Computed values

1. GaAlO2 (R-3m): HSE06 + SOC intrinsic carrier concentration n_i at T = 300 K 2.1e+18 cm^-3, intrinsic carrier concentration n_i at T = 600 K 1.4e+19 cm^-3, intrinsic carrier concentration n_i at T = 900 K 3.3e+19 cm^-3
2. Ca-La-Ir compound CaLa8Ir4 (#12): r²SCAN main component V_zz of the EFG tensor at Ca 1.07 ×10²¹ V/m², Ca-site field-gradient asymmetry parameter 0.58, Ca quadrupolar coupling constant C_Q (absolute value) 1.05 MHz, highest zero-field quadrupole resonance frequency of the Ca nuclei 0.218 MHz